Calculated properties

When monoclinic Nb1 S4 Sn1 in P2/m, No. 10 is calculated with PBEsol+DMFT, the electronic specific-heat coefficient γ is 9.012 mJ/(mol K²).
When monoclinic Hf1 Te6 V1 Zr1 in Cm, No. 8 is calculated with PBEsol+DMFT, the electronic specific-heat coefficient γ is 62.028 mJ/(mol K²).
We ran PBEsol+DMFT on Ta3Ru in Fm-3m and found that its electronic specific-heat coefficient γ is 5.408 mJ/(mol K²).
When rhombohedral Ag1 Pd4 in R-3m, No. 166 is calculated with PBEsol+DMFT, the electronic specific-heat coefficient γ is 19.805 mJ/(mol K²).
When hexagonal Fe1 Pd1 S2 in P-6m2, No. 187 (at 16 GPa) is calculated with PBEsol+DMFT, the electronic specific-heat coefficient γ is 9.860 mJ/(mol K²).
When Heusler TiRu2Ga is calculated with PBEsol+DMFT, the electronic specific-heat coefficient γ is 9.220 mJ/(mol K²).
When tetragonal Hf1 Ni4 S4 in I-42m, No. 121 (-0.5% biaxial strain in the (110) plane) is calculated with PBEsol+DMFT, the electronic specific-heat coefficient γ is 55.845 mJ/(mol K²).
We ran PBEsol+DMFT on monoclinic Ag1 Bi1 Ni3 Sb2 in Cm, No. 8 (-1.5% uniaxial strain along [001]) and found that its electronic specific-heat coefficient γ is 8.449 mJ/(mol K²).
We ran PBEsol+DMFT on orthorhombic Ir1 Nb8 in Fmmm, No. 69 and found that its electronic specific-heat coefficient γ is 19.890 mJ/(mol K²).
We ran PBEsol+DMFT on trigonal Pt1 Te4 Ti1 in P-3m1, No. 164 and found that its electronic specific-heat coefficient γ is 7.530 mJ/(mol K²).
When tetragonal Mg1 Ni1 Sc1(110) in P4/mmm, No. 123 (4.5 Å film) is calculated with PBEsol+DMFT, the electronic specific-heat coefficient γ is 5.223 mJ/(mol K²).
When tetragonal Mo1 N2 W2 Zr1(110) in P4mm, No. 99 (4.3 Å film) is calculated with PBEsol+DMFT, the electronic specific-heat coefficient γ is 13.284 mJ/(mol K²).